First-principles data

Compound; Symmetry; System; observed; Functional; Remark; Result
Mg2Pd5Sb; Pbam; -; -; r2SCAN; -; cell volume per atom 16 Å³ per atom
VFe2Pd6; C2/m; -; -; r2SCAN; -; calculated VBM–CBM gap 0.0 eV
AgAlSiTe4; I-4; -; -; a fit to the RPA's screening (on r²SCAN's bands); -; range-separation parameter μ 1.16 Å⁻¹
Zr2Rh deposited on AlN(0001); -; -; -; r2SCAN; -; specific interface energy γi 1.31 J m⁻²
PdCaTeO6; P-31c; 600 K; -; r2SCAN; -; "phonon thermal conductivity 6.3 W/mK; κL (isotopically pure) 6.3 W/mK; polycrystalline lattice thermal conductivity (100 nm grain size) 4.9 W/mK; thermal diffusivity due to phonons 2.1 mm²/s; ρc_v 2.93 MJ/(m³ K); mode-heat-capacity-weighted average anharmonic linewidth as a percentage of frequency 1.6"
ScV0.5As0.5O4; I41/amd; statistically disordered mixed crystal; -; HSE06; -; "calculated band gap including spin-orbit coupling 4.75 eV; calculated bowing parameter b of the energy gap 1.33 eV"
Ni4Co3; I4/mmm; -; -; MEAM (force field); -; lowest zone-center optical phonon frequency (negative if imaginary) 93.07 cm⁻¹
ZnBa2P2; Ibam; -; -; r²SCAN+rVV10; -; bulk modulus B 47 GPa
C9H7BrCuN3O2; P-1; (111) surface, terminated by OH2 (out of C4O2H4), with C4OH2 (out of C4O2H4) and CuC4N2H beneath, from the bulk band edges; -; HSE06; -; surface EA 3.0 eV
In4ZnAg3La2; P-4m2; -; -; r2SCAN; -; cell volume per atom 24 Å³ per atom
La3Si6N11; P4bm; (110) surface; -; band alignment in G0W0 (on r²SCAN's bands); a learned potential puts a cut that couldn't be used 0.34 J/m² lower; "surface G0W0 ionization potential 4.41 eV; E_vac − E_CBM (G_0W_0) -0.57 eV"
AlMn3Ti4; P4/mmm; -; -; r2SCAN; -; "titanium 3d density of states at the Fermi energy per eV per titanium atom 0.48; manganese 3d density of states at the Fermi energy per eV per manganese atom 0.51; aluminum 3p density of states at the Fermi energy per eV per aluminum atom 0.15"
KNpSn2Cl8; P-1; -; -; r²SCAN+rVV10; -; "distance between the nearest tin and chlorine atoms 2.53 angstrom; distance between the nearest neptunium and chlorine atoms 2.74 angstrom; distance between the nearest potassium and chlorine atoms 3.06 angstrom"
Co2C; Pnnm; -; -; r2SCAN; -; "pressure shift rate of the highest-frequency vibrational mode 3.5 cm-1/GPa; mode Grüneisen parameter γ(ω_max) 1.24; lowest mode Grüneisen parameter γi, excluding modes below 50 cm-1 0.03; bulk modulus (K) 244 GPa"
UGaBr5; C2/c; -; -; HSE06; -; calculated VBM–CBM gap 2.6 eV
As0.17Se0.83 glass; -; -; -; r²SCAN+rVV10; a learned potential made the glass; "constant-volume specific heat (harmonic approximation, 100 K) 0.229 kJ/(kg K); constant-volume specific heat (harmonic approximation, 150 K) 0.269 kJ/(kg K); constant-volume specific heat (harmonic approximation, 200 K) 0.288 kJ/(kg K); constant-volume specific heat (harmonic approximation, 250 K) 0.298 kJ/(kg K); constant-volume specific heat (harmonic approximation, 300 K) 0.304 kJ/(kg K); constant-volume specific heat (harmonic approximation, 400 K) 0.310 kJ/(kg K)"
SnBaS3; Pnma; n-type conduction; -; r²SCAN with spin–orbit coupling; The undoped crystal's own electrons and holes change the coefficient by 10 μV/K or more up to 10¹⁸ per cm³ at 900 K, and the second set's often at heavier doping and lower temperature too. Those values hang on the gap, and on giving electrons and holes the same relaxation time. r2SCAN usually makes a gap too narrow; "(S²σ/τ)_max at T = 300 K 9.9 ×10¹⁰ W/(m K² s); (S²σ/τ)_max at T = 600 K 19 ×10¹⁰ W/(m K² s); (S²σ/τ)_max at T = 900 K 27 ×10¹⁰ W/(m K² s)"
MnPdLaGe2; I-4m2; +2% biaxial strain parallel to (110); -; r2SCAN; -; lowest zone-center optical phonon frequency (negative if imaginary) 68.13 cm⁻¹
Ti3B4; Immm; (001) surface; -; r2SCAN; -; E_vac − EF 3.7 eV
PtBr2; R-3m; -; PtBr2 (phase not stated): density = 6.65 g/cm³ (298 K); r²SCAN+rVV10; -; "shear modulus G 6.2 GPa; elastic modulus (E) 16.5 GPa; negative ratio of transverse to axial strain 0.33; calculated density 7.28 g cm⁻³; bulk modulus 16.2 GPa; universal anisotropic index 3.5"
Ba6ScPbO2; P4/mmm; P4/mmm order with 33% unlike pairs; -; PET-OMat-S (machine-learned potential); -; cell volume per atom 35 Å³ per atom
ScAlCO; R-3m; -; -; r²SCAN+rVV10; -; calculated VBM–CBM gap 0.6 eV
TlPmMo2O8; P4/nnc; -; -; r2SCAN; 4f levels left out; "energy above the convex hull 0.0 meV per atom; calculated density 5.92 g cm⁻³; formation enthalpy with spin-orbit coupling -2.419 eV/atom"
PbSe2O6; P21/c; -; -; r²SCAN with spin–orbit coupling; -; "S (undoped, highest-σ direction, 900 K) -870 μV K⁻¹; Seebeck coefficient S of the undoped material at 900 K along the axis of second-highest conductivity -848 μV K⁻¹"
monolayer GeS on Ti(10-11); -; -; -; r²SCAN+rVV10; the sheet didn't stay whole; "work per unit area to rigidly separate the interface 5.492 J m⁻²; work function Φ of the contact 4.317 eV; sheet-induced vacuum level shift 0.156 eV"
Ga2Au6BaGe2; P-1; -; -; r2SCAN; -; "reflectance at 450 nm 55 %; reflectance at 550 nm 59 %; reflectance at 633 nm 60 %; reflectance at 650 nm 60 %"
InPd2Au; P4/mmm; -; -; LAK; -; "density of electronic states g(E) within roughly 0.2 eV on either side of the Fermi level 0.182 states/eV per atom; mean magnitude of the group velocity on the Fermi surface 6.498 10⁵ m/s"
Pt2BaSi2; Fddd; -; -; r2SCAN; -; DOS at the Fermi level 0.49 per eV per atom
Nb3Au(111) [Pm-3n] on a La(0001) [P63/mmc] substrate; -; -; -; r²SCAN+rVV10; -; "ideal work of separation (W_sep) 2.91 J m⁻²; shortest nearest-neighbour distance across the interface 2.95 angstrom; V_CPD 0.723 eV"
MnAgH2Cl8; C2/m; -; -; r²SCAN+U+rVV10 shifted to the HSE06 gap; -; "calculated optical absorption onset relative to Eg 0.00 eV; direct absorption edge (α = 10 μm⁻¹) 1.60 eV; η_max of an ideal 0.5 μm thick solar cell (direct transitions only) 30.4 %"
InRuY; P-62m; -; -; r2SCAN; -; "CIELAB lightness L* 82; a* value -2; b* 6; CIELAB chroma 6"
1L-Sb2Te3/1L-HfSSe; -; -; -; r²SCAN+rVV10 with HSE06 band edges; -; conduction band step from HfSSe to Sb2Te3 0.218 eV